Simulation summary

With r2SCAN+rVV10, we obtain for M-Nb2O5 a magnetic moment of 0.00 μB per formula unit.
With DFT (r2SCAN), we obtain for Ba2HfOS3 (Pnma) a magnetic moment of 0.00 μB per formula unit.
With DFT (r2SCAN), we obtain for ZrCu (Cm) a magnetic moment of 0.09 μB per formula unit.
Calculations on C8Ta4W3Zr (R-3m) with DFT (r2SCAN) yield a magnetic moment of 0.00 μB per formula unit.
Calculations on La2RuZn4 (P4/nmm) with DFT (r2SCAN) yield a magnetic moment of 0.00 μB per formula unit.
With DFT (r2SCAN), we obtain for MnNaSb (P4/nmm) a magnetic moment of 0.00 μB per formula unit.
With DFT (r2SCAN), we obtain for parakeldyshite (Na2ZrSi2O7) (P-1) a magnetic moment of 0.00 μB per formula unit.
With DFT (r2SCAN), we obtain for C5Ca4FeMn2 (C2/m) (remark: another spin order may be lower) a magnetic moment of 7.95 μB per formula unit.
Calculations on LaMnNi4 (F-43m) with DFT (r2SCAN) yield a magnetic moment of 5.79 μB per formula unit.
With RPBE, we obtain for Heusler MnRh2Sn (remark: other calculations of this phase find no net moment) a magnetic moment of 4.74 μB per formula unit.
With DFT (r2SCAN), we obtain for calcite-type AlBO3 a magnetic moment of 0.00 μB per formula unit.
Calculations on stannite Ag2GeS4Zn with DFT (r2SCAN) yield a magnetic moment of 0.00 μB per formula unit.